monoclinic Cd3MgSeSTe2 (Cm, No. 8) by MS-B86bl -> cell volume V 492.1 Å³, number of formula units Z 2
orthorhombic CoSc2As (Amm2, No. 38) by r2SCAN -> cell volume V 141.6 Å³, number of formula units Z 2
tetragonal Mg (I4/mmm, No. 139) by PET-OMat-S (machine-learned potential) -> cell volume V (2 atoms) 45.41 Å³
rhombohedral In2Cu2Pd3 (R-3m, No. 166) by HSEsol -> cell volume V (hexagonal axes) 324.1 Å³, number of atoms in the cell 21, volume per atom 15.43 Å³
monoclinic Sc4In3TlO8 (Pm, No. 6) by HSE06 -> cell volume V (Z = 1) 278.1 Å³
ZnGa2Se2S2 (P1) by r2SCAN -> cell volume V 158.0 Å³, number of formula units Z 1
rhombohedral ZnCN2 (R-3m, No. 166) by OFR2 -> cell volume V (hexagonal axes) 126.4 Å³, number of formula units Z 3
rhombohedral BiYCd2O6 (R3, No. 146) by r2SCAN+rVV10 -> cell volume V (hexagonal axes) 412.9 Å³, number of atoms in the cell 30
orthorhombic Mo8TaTi3 (Immm, No. 71) by r2SCAN -> cell volume V 380.4 Å³, number of atoms in the cell 24
BaCaTe4 (P4/nbm) by HSE06 -> cell volume V (12 atoms) 420.3 Å³
rhombohedral Mn3CoMgO8 (R-3m, No. 166) by PBE+U -> cell volume V (hexagonal axes) 446.5 Å³, number of atoms in the cell 39
hexagonal Cd5La (P6/mmm, No. 191) by vdW-DF3-opt1 -> cell volume V 141.9 Å³, number of atoms in the cell 6
hexagonal beta-CuSCN by r2SCAN -> cell volume V 135.7 Å³, number of formula units Z 2
Ir2Pt7B (R3m) by r2SCAN -> cell volume V (hexagonal axes) 427.8 Å³, number of formula units Z 3
trigonal Al2Nb3ZrC2 (P3m1, No. 156) by r2SCAN -> cell volume V 121.3 Å³, number of atoms in the cell 8, volume per atom 15.16 Å³
ZrReB4 (P-6m2) by LDA -> cell volume V 115.3 Å³, number of atoms in the cell 12
TaCo3Al2 (P4/mmm) by PBEsol -> cell volume V 72.27 Å³, number of formula units Z 1
1T-VSe2 (P-3m1, No. 164) by vdW-DF-cx -> cell volume V (3 atoms) 57.48 Å³
orthorhombic Al2GaAs3 (Immm, No. 71) by GFN1-xTB (tight binding) -> cell volume V 209.8 Å³, number of atoms in the cell 12
tetragonal VHfGe (P4/nmm, No. 129) by vdW-DF2 -> cell volume V (Z = 2) 105.2 Å³
tetragonal Hf2Ge (I4/mcm, No. 140) by r2SCAN -> cell volume V 230.4 Å³, number of formula units Z 4
orthorhombic CuEuPrS3 (Pnma, No. 62) by r2SCAN -> cell volume V 516.5 Å³, number of atoms in the cell 24
rhombohedral AuAg3S2 (R-3m, No. 166) by LDA -> cell volume V (hexagonal axes, Z = 3) 425.8 Å³
hexagonal Ti3Hf2Sc (P-62m, No. 189) by r2SCAN -> cell volume V 120.4 Å³, number of formula units Z 1, volume per atom 20.07 Å³